According to DFT (r2SCAN), Li2MgBr4 (Cmmm) (remark: without LO-TO splitting) has a highest zone-center phonon of 339 cm⁻¹.

At the r2SCAN+U level, RhNiBi2O6 (P21/c, #14) shows a site moments (Ni) of 1.65 μB and a site moments (Rh) of -0.29 μB.

According to DFT (r2SCAN), Bi3MnO7 (Pm) has a fastest magnon speed of 4.9 km/s and a slowest magnon speed of 2.9 km/s.

According to PET-OMat-S (machine-learned potential), Co8Ge (I4/mmm, #139) has a shear modulus (Hill average) of 83.78 GPa, a Young's modulus (Hill average) of 215.0 GPa, an elastic constant C11 of 289.2 GPa, an elastic constant C12 of 84.75 GPa, an elastic constant C13 of 123.9 GPa and an elastic constant C33 of 241.9 GPa.

At the DFT (r2SCAN) level, RuSc2B6 (Pbam, #55) shows a resistivity times mean free path along worst axis of 104 ×10⁻¹⁶ Ω m².

According to DFT (r2SCAN), the (11-20) surface of Ti3MoC3N (R3m) (7.6 Å film) has a density of states within about 0.2 eV of the Fermi level of 0.373 states/eV per atom.

At the rSCAN level, Sc2CdCs4Cl12 (R-3m, #166) (remark: doubtful) shows a hole mass (harmonic mean over directions) of 1.863 m_e.

According to r2SCAN+rVV10 with HSE06 band edges, AlAs(110) [F-43m] with a TaTe4(100) [P4/mcc] overlayer (remark: this method failed a lab check: a barrier's change between two metals on one substrate) has an electron barrier of 0.90 eV and a hole barrier of 1.08 eV.

According to DFT (r2SCAN), Al4PdIrCa2 (Amm2, #38) has an interband ε2 (3 eV) of 9.7 and an interband ε2 (5 eV) of 5.2.

At the r2SCAN+rVV10 level, ZnCu2GeTeS3 (Cm, #8) shows a volume of 20 Å³ per atom.

At the DFT (r2SCAN) level, WMg2SrN4 (Pmn21, #31) shows an electron density of states mass of 0.99 m_e, an effective density of conduction states at 300 K of 2.5e+19 per cm³, a distance to the next conduction band of 0.49 eV, a hole mass of 2.0 m_e, a hole density of states mass of 3.7 m_e and an effective density of valence states at 300 K of 1.8e+20 per cm³.

At the DFT (r2SCAN) level, the (001) surface of LiBa3Ru2O9 (Cmcm) (ending in BaO3 over Ru, from the bulk band edges) shows a surface ionization energy of 4.5 eV.

According to DFT (r2SCAN), Mn2CaP2 (P-3m1, #164) has a quadrupole coupling size (Mn) of 6.28 MHz, a highest NQR line (Mn) of 1.69 MHz, a field gradient Vzz (P) of -0.69 ×10²¹ V/m² and a field gradient's asymmetry (P) of 0.83.

According to DFT (r2SCAN), HfCoZn (Cmcm) has an electrons per atom (filled shells, Hf 5d) of 3.3, a band centre from the Fermi level (filled shells, Hf 5d) of -2.27 eV, an electrons per atom (filled shells, Co 3d) of 8.0, a band centre from the Fermi level (filled shells, Co 3d) of -1.65 eV, an electrons per atom (filled shells, Zn 3d) of 9.9 and a band centre from the Fermi level (filled shells, Zn 3d) of -7.50 eV.

At the DFT (r2SCAN) level, Pd2ZrMgSb2 (I-42d, #122) (at 300 K) shows a cubic forces at classical thermal displacements percent of harmonic of 16, a four phonon percent of heat carrying phonons scattering of 4 and a tunnelling percent of conductivity of 2.

According to r2SCAN+rVV10, amorphous La61Al39 oxynitride with 49% N (remark: a learned potential made the glass) has a Cahill-Pohl minimum thermal conductivity at 300 K of 0.81 W/(m K), a Cahill-Pohl minimum thermal conductivity at high temperature of 0.89 W/(m K), a longitudinal speed of sound of 5.05 km/s and a transverse speed of sound of 2.53 km/s.

According to DFT (r2SCAN), Au2Pt8Ni (C2/m, #12) has a magnetic moment of 0.2 μB per atom.

At the DFT (r2SCAN) level, Ga5PtBa2 (Cmcm, #63) shows a permittivity at 633 nm (ε1) of -0.85 and a permittivity at 633 nm (ε2) of 18.

At the hybrid DFT (HSE06) level, a Mg antisite on the Cu site in VMgCuO4 (Cmcm, #63) (remark: further charges may be stable) shows a transition level above valence band (+1/0) of 1.26 eV and a transition level below conduction band (+1/0) of 1.38 eV.

According to DFT (r2SCAN), V2WC2 (R-3m, #166) has a volume of 11 Å³ per atom.

At the r2SCAN+U level, CrF3 (Imma, #74) shows a magnetic moment of 0.0 μB per atom.

According to r2SCAN+U, ZnNi3B4O10 (P1) has a Neel temperature of 31 K, a mean field temperature of 46 K, a Curie Weiss temperature of 22 K, a magnon bandwidth of 17 meV, a fastest magnon speed of 2.1 km/s and a slowest magnon speed of 1.5 km/s.

At the r2SCAN+D3(BJ) level, C6Br3F3 (C2/c, #15) (remark: doubtful) shows a hole mass (harmonic mean over directions) of 3.304 m_e.

At the DFT (r2SCAN) level, CsKAuH3 (P63/mmc) shows an electron density of states mass of 1.4 m_e, an effective density of conduction states at 300 K of 4.3e+19 per cm³, a distance to the next conduction band of 0.18 eV, a hole mass of 2.8 m_e, a hole density of states mass of 3.5 m_e and an effective density of valence states at 300 K of 1.6e+20 per cm³.